Simulation summary

CoPSe [Pbca, no. 61] by r2SCAN → average Co Bader charge 0.36 e, average P Bader charge 0.00 e, average Se Bader charge -0.36 e
Ba2Sn(OH)8 [P21/c] by r2SCAN → average Ba Bader charge 1.66 e, average Sn Bader charge 2.59 e, average O Bader charge -1.32 e, average H Bader charge 0.58 e
antiperovskite Er₃InN by r2SCAN → average Er Bader charge 1.40 e, average In Bader charge -2.19 e, average N Bader charge -2.02 e
potassium barium uranium selenide K₂Ba₂USe₆ [C2/m, no. 12] by r2SCAN+rVV10 → average K Bader charge 0.81 e, average Ba Bader charge 1.43 e, average U Bader charge 2.03 e, average Se Bader charge -1.09 e
ZrTa₆C₃S₆ [C2/m, no. 12] by r2SCAN → average Zr Bader charge 2.04 e, average Ta Bader charge 1.81 e, average C Bader charge -2.04 e, average S Bader charge -1.13 e
Ba-Sr-Ca compound Ba₂Sr₅Ca₂ [C2/m, no. 12] by r2SCAN → average Ba Bader charge 0.46 e, average Sr Bader charge 0.03 e, average Ca Bader charge -0.53 e
sodium europium oxide NaEuO₂ [C2/c, no. 15] by r2SCAN → average Na Bader charge 0.86 e, average Eu Bader charge 1.97 e, average O Bader charge -1.42 e
rubidium calcium actinium chloride RbCaAcCl₆ [P3̄1c, no. 163] by r2SCAN+rVV10 → average Rb Bader charge 0.88 e, average Ca Bader charge 1.60 e, average Ac Bader charge 2.27 e, average Cl Bader charge -0.79 e
Y-Zn-In compound Y₅ZnIn₄ [P4/mmm, no. 123] by r2SCAN → average Y Bader charge 1.41 e, average Zn Bader charge -1.41 e, average In Bader charge -1.40 e
Mg2HgZnS4 [I-42m] by r2SCAN → average Mg Bader charge 1.68 e, average Hg Bader charge 0.58 e, average Zn Bader charge 0.97 e, average S Bader charge -1.23 e
Pb₆MoO₆(BO₃)₂ [Cmcm, no. 63] by r2SCAN+rVV10 → average Pb Bader charge 1.38 e, average Mo Bader charge 2.67 e, average B Bader charge 2.40 e, average O Bader charge -1.31 e
lanthanum magnesium zinc selenide La₂MgZnSe₅ [Cmc2₁, no. 36] by r2SCAN → average La Bader charge 1.87 e, average Mg Bader charge 1.68 e, average Zn Bader charge 0.79 e, average Se Bader charge -1.24 e
hafnium indium boride Hf₃InB [Pm3̄m, no. 221] by r2SCAN → average Hf Bader charge 1.31 e, average In Bader charge -1.45 e, average B Bader charge -2.49 e
CuScGeTe₃ [Cmcm, no. 63] by r2SCAN+rVV10 → average Cu Bader charge 0.08 e, average Sc Bader charge 1.65 e, average Ge Bader charge 0.45 e, average Te Bader charge -0.73 e
nickel copper nitride Ni₄CuN [C2/c, no. 15] by r2SCAN → average Ni Bader charge 0.28 e, average Cu Bader charge 0.04 e, average N Bader charge -1.14 e
Sc-Cu-Zn compound ScCu₅Zn₂ [P4/mmm, no. 123] by r2SCAN → average Sc Bader charge 1.54 e, average Cu Bader charge -0.30 e, average Zn Bader charge -0.02 e
palladium platinum indium boride Pd₂Pt₄In₂B [I4/mmm, no. 139] by r2SCAN → average Pd Bader charge -0.17 e, average Pt Bader charge -0.54 e, average In Bader charge 1.02 e, average B Bader charge 0.47 e
titanium rhodium germanide Ti₂RhGe₂ [P4/mbm, no. 127] by r2SCAN → average Ti Bader charge 1.34 e, average Rh Bader charge -1.02 e, average Ge Bader charge -0.83 e
strontium lutetium oxide SrLu₂O₄ [Pnma, no. 62] by r2SCAN → average Sr Bader charge 1.57 e, average Lu Bader charge 2.15 e, average O Bader charge -1.47 e
C₆H₁₂O₂N₂ [P1̄, no. 2] by r2SCAN+rVV10 → average C Bader charge 0.52 e, average H Bader charge 0.18 e, average O Bader charge -1.27 e, average N Bader charge -1.36 e
strontium palladium indium germanide Sr₂Pd₆InGe [C2/m, no. 12] by r2SCAN → average Sr Bader charge 1.44 e, average Pd Bader charge -0.58 e, average In Bader charge 0.34 e, average Ge Bader charge 0.23 e
bismuth copper tin sulfide BiCuSnS₄ [Imma, no. 74] by r2SCAN → average Bi Bader charge 1.36 e, average Cu Bader charge 0.63 e, average Sn Bader charge 1.59 e, average S Bader charge -0.89 e
AgInCr₄S₈ thiospinel by r2SCAN → average Ag Bader charge 0.46 e, average In Bader charge 1.37 e, average Cr Bader charge 1.42 e, average S Bader charge -0.94 e
thallium cobalt manganese chloride TlCoMnCl₆ [P1, no. 1] by r2SCAN+U+rVV10 → average Tl Bader charge 0.82 e, average Co Bader charge 1.28 e, average Mn Bader charge 1.60 e, average Cl Bader charge -0.62 e
Ni-Pd-Cu compound Ni₂Pd₃Cu [P4/mmm, no. 123] by r2SCAN → average Ni Bader charge 0.29 e, average Pd Bader charge -0.27 e, average Cu Bader charge 0.23 e
SnO2Se2Cl8 [C2/c] by r2SCAN+rVV10 → average Sn Bader charge 2.28 e, average O Bader charge -1.07 e, average Se Bader charge 1.64 e, average Cl Bader charge -0.43 e
Ca-Ga-Sn compound Ca₄Ga₃Sn [Pmm2, no. 25] by r2SCAN → average Ca Bader charge 1.36 e, average Ga Bader charge -1.30 e, average Sn Bader charge -1.53 e
Ti-Co-Ni compound Ti₅Co₆Ni [Immm, no. 71] by r2SCAN → average Ti Bader charge 1.34 e, average Co Bader charge -1.06 e, average Ni Bader charge -0.35 e
barium copper arsenide Ba₂Cu₃As₄ [Ibam, no. 72] by r2SCAN → average Ba Bader charge 1.33 e, average Cu Bader charge 0.13 e, average As Bader charge -0.76 e
Li₂Cu(AsO₄)(CO₃) [P2₁/m, no. 11] by r2SCAN → average Li Bader charge 0.92 e, average Cu Bader charge 1.36 e, average C Bader charge 2.39 e, average As Bader charge 2.82 e, average O Bader charge -1.20 e
Rb2WOCl5 [I4mm] by r2SCAN+U+rVV10 → average Rb Bader charge 0.88 e, average W Bader charge 2.46 e, average O Bader charge -0.92 e, average Cl Bader charge -0.66 e
barium zinc manganese selenide BaZnMnSe₃ [Cmcm, no. 63] by r2SCAN+rVV10 → average Ba Bader charge 1.45 e, average Zn Bader charge 0.76 e, average Mn Bader charge 1.20 e, average Se Bader charge -1.14 e